Calculated properties

crystal, space group, experiment, theory, remark, result
Ir3Mn2O8, P4332, -, r²SCAN+U, -, volumetric mass density 8.44 g/cm3; density of states at the Fermi level 0.279 per eV per atom
gallium orthovanadate, Cmcm, -, r²SCAN+U, -, volumetric mass density 4.46 g/cm3; formation energy ΔE_cp relative to the most competing phases -14 meV/atom
V2InO6, C2/m, -, r2SCAN, -, volumetric mass density 5.05 g/cm3; E_coh per atom 5.56 eV atom⁻¹
non-crystalline Si25.7Sr6.9La3.6O63.8, -, -, r²SCAN+rVV10, a learned potential made the glass, specific mass 3.28 g/cm3
RbAgSnCl6, P312, -, HSE06, -, volumetric mass density 2.938 g/cm3; mean nearest-neighbour distance 2.587 angstrom; a 6.922 angstrom; lattice constant c 7.147 angstrom; mean bond length between the Rb site and its 6 nearest neighbours 3.346 angstrom
Zn5STe4, I-4m2, -, r2SCAN, -, volumetric mass density 5.427 g/cm3; mean nearest-neighbour distance 2.568 angstrom; a 4.234 angstrom; lattice constant c 29.68 angstrom; mean bond length between the Zn site and its 4 nearest neighbours 2.588 angstrom
CaTlCsO3, Cmcm, -, r2SCAN, -, volumetric mass density 5.52 g/cm3; formation energy ΔE_cp relative to the most competing phases 73 meV/atom; E_coh per atom 3.95 eV atom⁻¹
BiAuO5S, P-421m, -, r²SCAN+rVV10, -, volumetric mass density 7.33 g/cm3; formation energy ΔE_cp relative to the most competing phases 293 meV/atom; E_coh per atom 3.94 eV atom⁻¹
Ta2HfC, Cmmm, -, r2SCAN, -, volumetric mass density 14.31 g/cm3; mean nearest-neighbour distance 2.204 angstrom; a 4.790 angstrom; unit cell dimension b 8.674 angstrom; lattice constant c 3.086 angstrom; mean bond length between the Hf site and its 2 nearest neighbours 2.395 angstrom
Pd9Ni2Fe, P4/mmm, -, r2SCAN, -, volumetric mass density 11.1 g/cm3
PtCd, P4/mmm, -, r²SCAN+rVV10, -, volumetric mass density 15.20 g/cm3; formation energy ΔE_cp relative to the most competing phases -66 meV/atom; E_coh per atom 4.10 eV atom⁻¹; density of states at the Fermi level 0.26 per eV per atom
Ni5B3, I4/mcm, -, r2SCAN, -, volumetric mass density 8.02 g/cm3; formation energy ΔE_cp relative to the most competing phases 38 meV/atom; E_coh per atom 5.48 eV atom⁻¹; density of states at the Fermi level 0.45 per eV per atom
W2TaN5, P21/c, -, r2SCAN, -, volumetric mass density 11.98 g/cm3; formation energy ΔE_cp relative to the most competing phases 40 meV/atom; E_coh per atom 6.72 eV atom⁻¹
β-gallium monosulfide, P63/mmc, density = 3.86 g/cm³ (298 K), optB86b-vdW, -, volumetric mass density 3.86 g/cm3; formation energy ΔE_cp relative to the most competing phases -89 meV/atom
ordered Bi2Te1.5S1.5, R3m, -, r²SCAN+rVV10, -, volumetric mass density 7.20 g/cm3; formation energy ΔE_cp relative to the most competing phases 14 meV/atom; E_coh per atom 3.05 eV atom⁻¹
GaPtSi, Cmce, -, r2SCAN, -, volumetric mass density 10.14 g/cm3; formation energy ΔE_cp relative to the most competing phases 52 meV/atom; E_coh per atom 4.91 eV atom⁻¹; density of states at the Fermi level 0.24 per eV per atom
Ag4HfSe4, I-42m, -, r²SCAN+rVV10, -, volumetric mass density 6.72 g/cm3
SrMg2N2, P-3m1, -, r²SCAN+rVV10, -, volumetric mass density 3.83 g/cm3; formation energy ΔE_cp relative to the most competing phases -42 meV/atom; E_coh per atom 3.96 eV atom⁻¹
non-crystalline Zn29.3Sn8.8W3.8O58.2, -, -, r²SCAN+rVV10, a learned potential made the glass, gravimetric density 6.160 g/cm3; E-modulus 91.774 GPa; average cation coordination 4.711; average bond length d_avg 1.999 angstrom; energy of formation from the elements -1.713 eV atom⁻¹
W2NiO7, P2/c, -, r²SCAN+U+rVV10, -, volumetric mass density 8.08 g/cm3; formation energy ΔE_cp relative to the most competing phases 39 meV/atom
Sr5V3O13, P63/m, -, r²SCAN+rVV10, -, volumetric mass density 4.13 g/cm3; formation energy ΔE_cp relative to the most competing phases 30 meV/atom; E_coh per atom 6.01 eV atom⁻¹
InSCl, R3m, -, r²SCAN+D3(BJ), -, volumetric mass density 3.666 g/cm3; mean nearest-neighbour distance 2.383 angstrom; a 3.928 angstrom; mean bond length between the In site and its 4 nearest neighbours 2.454 angstrom
Co9Hf2Sc, R-3m, -, r2SCAN, -, volumetric mass density 9.79 g/cm3
SnCs2Se3, Pnma, -, r2SCAN, -, volumetric mass density 4.43 g/cm3; E_coh per atom 3.09 eV atom⁻¹